rutile GeO$_2$ (P4$_2$/mnm), missing Ge atom, in the growth that favours it most; r2SCAN with HSE06 band edges; ΔH$_f$ (E$_F$ = E$_{VBM}$ + E$_g$/2): 8.36 eV
Ag$_2$BeSiTe$_4$ (I$\bar{4}$); r2SCAN+rVV10, harmonic; min. optical phonon freq. at Γ (DFT-r2SCAN, neg. if imag.): 29 cm^-1; highest Γ-point phonon frequency without LO-TO splitting (r2SCAN): 438 cm^-1; lowest phonon frequency at cell-doubling wave vectors from r2SCAN (negative values denote imaginary modes): 30 cm^-1; wavenumber of the largest imaginary mode at the r²SCAN level (written as negative, 0 if absent): 0 cm^-1; upper limit of the r2SCAN phonon spectrum: 455 cm^-1; average phonon frequency (r2SCAN): 168 cm^-1
LaNiAl (P-62m), +2.4% biaxial strain in the (0001) plane; GGA-PBEsol; theoretical energy band gap: 0.00 eV [observed: unstrained LaNiAl (phase not stated): band gap = 0 eV (a metal, no gap)]
PbErCuSe$_3$ (Pnma); r²SCAN; mean Bader effective charge Q$_B$ of Pb: 1.07 e; mean Bader effective charge Q$_B$ of Er: 1.87 e; mean Bader effective charge Q$_B$ of Cu: 0.30 e; mean Bader effective charge Q$_B$ of Se: -1.08 e
Sr2LaBiO6 (P21/c); r²SCAN; energy separation between the two highest valence bands: 0.00 eV
TiS$_5$ (Cmcm), electrons as charge carriers; r2SCAN + SOC (remark: The undoped crystal's own electrons and holes change the coefficient by 10 μV/K or more up to 10¹⁹ per cm³ at 300 K, up to 10²⁰ at 600 K and up to 10²⁰ at 900 K, and the second set's often at heavier doping and lower temperature too. Those values hang on the gap, and on giving electrons and holes the same relaxation time. r2SCAN usually makes a gap too narrow. HSE06 gives these bands a gap of 0.06 eV); (S²σ/τ)_max at T = 300 K: 12 ×10¹⁰ W/(m K² s); (S²σ/τ)_max at T = 600 K: 21 ×10¹⁰ W/(m K² s); (S²σ/τ)_max at T = 900 K: 33 ×10¹⁰ W/(m K² s)
FePd$_3$Al$_4$ (P4/mmm); r²SCAN; unscreened plasma frequency: 5.00 eV; rms electron group velocity at E$_F$: 6.28 ×10⁵ m/s; figure of merit ρ$_{0λ}$: 12.8 ×10⁻¹⁶ Ω m²; lowest plasma frequency ω$_p$: 3.08 eV; largest principal value of ω$_p$: 5.73 eV; ρλ product along the best axis: 9.89 ×10⁻¹⁶ Ω m²
Cs$_2$PuBr$_4$ (I4/mmm); r2SCAN+U; shortest Pu–Br bond length: 2.95 Å; shortest Cs–Br bond length: 3.56 Å
CsRb$_2$CdF$_5$ (Immm); r²SCAN; formation energy from the elements: -2.80 eV atom⁻¹
1T-TiSe$_2$ (P$\bar{3}$m1); vdW-DF3-opt2, Reuss's bound, as under hydrostatic pressure; K$_0$: 37 GPa
Ba$_2$Ir$_4$Si$_5$ (Cmcm); r²SCAN; n(Ba 5p) per atom summed over filled states: 6.0; normalized first moment of the occupied Ba 5p projected density of states about the VBM: -13.21 eV; n(Ir 5d) per atom summed over filled states: 8.1; normalized first moment of the occupied Ir 5d projected density of states about the VBM: -3.46 eV; n(Si 3p) per atom summed over filled states: 2.9; normalized first moment of the occupied Si 3p projected density of states about the VBM: -3.71 eV
Cu$_3$Au(111)/Mo$_2$C(110) (ζ-Fe2N type) interface; r2SCAN+rVV10; interfacial cleavage energy: 3.27 J/m2; W$_{ad}$ (capped at 2γ_metal): 3.26 J/m2; equilibrium contact angle: 0 °; interfacial distance: 1.77 Å